monoclinic silver tellurite in Cm was studied in r²SCAN, where its total spin moment equals 0.00 μB per formula unit.

Within r²SCAN, tetragonal yttrium ruthenium aluminum boride (YRu<sub>2</sub>Al<sub>2</sub>B) in P4/mmm is found to have a net magnetic moment of 0.00 μB/formula unit.

Within r²SCAN, tetragonal ScHfPt<sub>2</sub>SnBi in P-4m2 is found to have a total spin moment per formula unit of 0.00 μB.

monoclinic silver hafnium selenide (AgHf<sub>2</sub>Se<sub>4</sub>) in C2/c was studied in r2SCAN+rVV10, where its net moment equals 0.00 μB per formula unit.

Within r²SCAN, tetragonal Co<sub>2</sub>MnAl intermetallic in P4/mmm is found to have a magnetic moment of 0.00 μB/formula unit.

Within r2SCAN+U, hexagonal manganese tellurite in P6<sub>3</sub>mc is found to have a total magnetic moment per formula unit of 0.00 μB.

Ce2BiO2 in I4/mmm was studied in PBEsol (remark: other calculations of this phase find no net moment), where its total spin moment equals 1.03 μB/formula unit.

Within r²SCAN, triclinic sodium peroxydisulfate in P-1 is found to have a total magnetic moment per formula unit of 0.00 μB.